Computed values

Task: estimate the r²SCAN result for cubic La6Sn2C in Fm-3m.
Answer: density 6.65 g/cm3, signed distance to the hull of all other phases (positive above) 12 meV atom⁻¹, cohesive energy of the solid 4.77 eV/atom and density of states at the Fermi level 0.71 per eV per atom

Q: What does r²SCAN give for Nb3In in P4/mmm?
A: The heat of formation is -0.09 eV/atom.

Task: estimate the r²SCAN result for monoclinic Ni3Pt2Al4 in C2/m.
Answer: real permittivity ε′ at 633 nm -4.5 and imaginary part of the dielectric function at 633 nm 13

Q: What does r2SCAN+rVV10 give for P42/mnm RuO2(110) on P63/mmc Zn(0001), fit 2?
A: The work of separation W_sep is 1.52 J/m², the minimum atom–atom distance between film and substrate is 1.97 Å and the contact potential difference is 1.23 eV.

Q: What does DD-RSH-CAM give for a Sc_Sb center in double perovskite Ba2ScSbO6?
A: The (−2/−1) level relative to the valence band maximum is 1.93 eV and the (−2/−1) level's depth below the conduction band minimum is 4.92 eV.

Q: What does r2SCAN+rVV10 give for hexagonal SrAg5 (0001)/cubic lead sulfide (100)?
A: The minimum atom–atom distance between film and substrate is 2.66 Å and the interface dipole is -0.0470 eV.

Q: What does LDA give for orthorhombic CrRh2 in Immm (keeping the MoRh2 lattice)?
A: The electronic density of states near the Fermi level (within about 0.2 eV) is 1.463 states/eV per atom, the ⟨vF⟩ is 2.927 10⁵ m/s and the largest local magnetic moment (spin contribution) is 0.000 μ_B.

Task: estimate the r²SCAN result for the antimony 3d core state in rhombohedral Sb8Te9 in R-3m (reference: antimony, in space group 166).
Answer: core-level binding energy referenced to the Fermi level 528.75 eV, core-electron binding energy shift (ΔCEBE) 0.55 eV, initial-state term of the binding energy shift ΔEB 0.35 eV and final-state screening contribution to the chemical shift 0.20 eV

Task: estimate the r²SCAN result for hexagonal Ba3EuRu2O9 in P63/mmc.
Answer: average Bader volume of Ba 23.4 Å³, average Bader volume of Eu 14.6 Å³, average Bader volume of Ru 9.9 Å³ and average Bader volume of O 13.4 Å³

Q: What does WC give for tetragonal Pb3SeTe2 in I4/mmm (at p = 3 GPa)?
A: The calculated direct band gap is 0.258 eV.

Q: What does r2SCAN+rVV10 give for monoclinic Cs3Pb2PaS6 in C2/m?
A: The E above hull is 0.0 meV atom⁻¹, the cohesive energy of the solid is 4.24 eV/atom, the density is 5.53 g/cm3 and the formation energy per atom including spin-orbit coupling is -1.382 eV/atom.

Q: What does r2SCAN+U give for monoclinic Zn2NiF6 in C2/m?
A: The E above hull is 105 meV atom⁻¹ and the density is 4.66 g/cm3.

Q: What does r²SCAN give for hexagonal TiCo2 in P63/mmc?
A: The bare intraband plasma frequency ħω_p is 3.19 eV, the minimum unscreened ħω_p over polarizations is 3.00 eV, the position of the lowest plasmon resonance is 9.76 eV, the −ε′/ε″ (633 nm) is 0.08, the solar absorptance of an opaque sample is 36 % and the visible transmittance T_vis at a film thickness of 10 nm is 18 %.

Q: What does r²SCAN give for MnCoGa in I4mm?
A: The single-crystal elastic constant C11 is 210 GPa, the single-crystal elastic constant C12 is 136 GPa, the single-crystal elastic constant C13 is 130 GPa, the single-crystal elastic constant C33 is 198 GPa, the single-crystal elastic constant C44 is 107 GPa and the single-crystal elastic constant C66 is 118 GPa.

Task: estimate the HSE result for monoclinic GdScGe2O7 in C2.
Answer: calculated smallest direct gap 5.78 eV

Task: estimate the r2SCAN+rVV10 result for monoclinic Tl3Mn2PaTe6 in C2/m.
Answer: n-type DOS effective mass 21 mₑ, conduction band effective density of states Nc at 300 K 2.4e+21 cm⁻³, E(next same-spin CB) − E(lowest CB) 0.02 eV, effective mass (holes) 0.59 mₑ, valence-band density-of-states effective mass 0.72 mₑ and NV (300 K) 1.5e+19 cm⁻³